Simulation summary

According to HSE06+SOC, monoclinic niobium(III) oxide (space group C2/c) has an undoped conductivity σ divided by scattering time τ at 300 K of 74 ×10¹⁸ per Ω m s, an undoped conductivity σ divided by scattering time τ at 600 K of 74 ×10¹⁸ per Ω m s and an undoped conductivity σ divided by scattering time τ at 900 K of 76 ×10¹⁸ per Ω m s.
At the r²SCAN+rVV10 shifted to the HSE06 gap level, C8H18I4Si2 (space group P-1) shows a direct optical absorption onset E_onset at 1 μm⁻¹ of 3.89 eV, a calculated onset energy in excess of the band gap E_g of 0.03 eV, a direct optical absorption onset E_onset at 10 μm⁻¹ of 4.61 eV, a direct absorption coefficient at 589 nm of 0.00 per μm and an ideal PCE at 0.5 μm absorber thickness (direct transitions only) of 0.1 %.